DFT results

When Zr migration by the interstitial mechanism in Sc2O3 (Ia-3) (bixbyite, charge +2) is calculated with HSE06, the E_m (3D) is 1.73 eV. When Si migration by the interstitial mechanism in Al2O3 (R-3c) (corundum, charge +4) is calculated with r2SCAN (remark: r2SCAN's barrier changed by +0.51 eV from the smaller supercell to the larger, so it may not be converged in the cell's size), the E_m (3D) is 3.23 eV.